Computed values

Calculations on Ca2GeO4 (P-3m1, trigonal) with r2SCAN yield a net magnetic moment of 0.00 μB per formula unit.

With r2SCAN, we obtain for Ba3Sc(BO3)3 (R-3) a magnetic moment of 0.00 μB/formula unit.

Calculations on VW3Se5Te3 (P3m1) with LDA yield a magnetic moment of 0.00 μB/formula unit.

With r2SCAN, we obtain for Sn4Ag4Pr3 (Immm, orthorhombic) (remark: 4f moments left out) a magnetic moment of 0.00 μB/formula unit.

With r2SCAN, we obtain for Zr3Th7O20 (P-1, triclinic) a total spin moment of 0.00 μB/formula unit.

With r²SCAN+rVV10, we obtain for NiTa2Br12 (P-1) (remark: another spin order may be lower) a magnetic moment of 2.00 μB/formula unit.

With r²SCAN+rVV10, we obtain for KNaAl2Si2Te2Se6 (P1) a magnetic moment of 0.00 μB/formula unit.

With r2SCAN, we obtain for AuSbI2Br2 (C2, monoclinic) a net moment of 0.00 μB/formula unit.

Calculations on Pd2F5 (C2/c, monoclinic) with r2SCAN yield a net magnetic moment of 0.00 μB per formula unit.

With r2SCAN, we obtain for RuTiGe (Ima2, orthorhombic) a magnetic moment of 0.00 μB/formula unit.

Calculations on VZr2HfN4 (Pmm2, orthorhombic) with PBEsol (remark: another spin order may be lower) yield a net moment of 1.07 μB/formula unit.

With r2SCAN, we obtain for RuCoMn4 (Cmmm, orthorhombic) a total spin moment of 0.86 μB per formula unit.